| Crystal | Space group | Case | Functional | Tensile surface stress averaged over directions [N/m] |
|---|---|---|---|---|
| WAs₂ | C2/m | (201̄) facet, terminated by As over As and W | DFT-r2SCAN | 3.1 |
| MgCd₃Te₄ | Amm2 | (010) facet, terminated by a half-occupied layer of Cd₂Te₂ over MgCdTe₂ | r²SCAN+rVV10 | 0.2 |
| MgHf2Pt2 | P4/mbm | (100) surface, ending in half a plane of Mg over Pt | DFT-r2SCAN | 0.7 |
| SrGaGe | P6₃/mmc | (0001) facet, terminated by a half-occupied layer of Sr over Ge | DFT-r2SCAN | 0.1 |
| SrPtIn₆ | P4/mmm | (001) facet, terminated by a half-occupied layer of Sr over In | DFT-r2SCAN | 1.4 |
| BaSnSiSe₄ | P2₁/m | (101̄) facet, terminated by Sn over Se | r²SCAN+rVV10 | 0.1 |
| alpha2-Ti₃Al | - | (101̄1) facet, terminated by TiAl over 2 Ti | DFT-r2SCAN | 1.5 |
| SnSbBS4 | P21 | (001) surface, ending in SbS over BS | r²SCAN+rVV10 | 0.0 |
| Sr2ZnRuO6 | C2/m | (001) surface, ending in half a plane of Zn over O | DFT-r2SCAN | -0.7 |
| Zr₃N | Cmme | (001) facet, terminated by 3 Zr over Zr₃N₂ | DFT-r2SCAN | 2.3 |
| stannite Cu2CdSnSe4 | I-42m | (101) surface, ending in half a plane of Cd over Se | DFT-r2SCAN | -0.2 |
| HgP₂ | P6₃/mmc | (0001) facet, terminated by a half-occupied layer of Hg over P | r²SCAN+rVV10 | 0.1 |
| YNi2Si2 | I4/mmm | (101) surface, ending in half a plane of Y over Ni | DFT-r2SCAN | 0.8 |
| YGe₂ | Cmcm | (110) facet, terminated by Ge over Ge and Y | DFT-r2SCAN | -0.2 |
| LaIn₂ | Imma | (101) facet, terminated by La over 2 In | DFT-r2SCAN | 1.5 |
| Gd₂Ni₂In | Cmmm | (010) facet, terminated by a half-occupied layer of In over Gd | DFT-r2SCAN | 0.6 |
| CaNi₅Ge₃ | P4/mbm | (001) facet, terminated by a half-occupied layer of Ca over Ge | DFT-r2SCAN | 0.9 |
| V₅Ge₃ | I4/mcm | (101) facet, terminated by V over Ge | DFT-r2SCAN | 0.8 |
| MgHgSe2 | P3m1 | (11-20) surface, ending in MgHgSe2 over MgHgSe2 | r²SCAN+rVV10 | 0.4 |
| MnCo₂Al₃ | P4/mmm | (100) facet, terminated by a half-occupied layer of MnCo₂ over 3 Al | DFT-r2SCAN | 1.7 |
| WRh₃ | P6₃/mmc | (101̄1) facet, terminated by WRh over 2 Rh | DFT-r2SCAN | 2.7 |
| PrTi₂Al₂₀ | Fd3̄m | (110) facet, terminated by 1.5 Al (out of 5 Al) over a half-occupied layer of TiAl, 2 Al, 3.5 Al (out of 5 Al) and PrTiAl₅ | DFT-r2SCAN | 1.6 |
| C14 TiZn₂ | P6₃/mmc | (101̄0) facet, terminated by Ti₂Zn over 2 Zn | DFT-r2SCAN | 1.3 |
| MgZnSe₂ | R3m | (112̄0) facet, terminated by MgZnSe₂ over MgZnSe₂ | r²SCAN+rVV10 | 0.3 |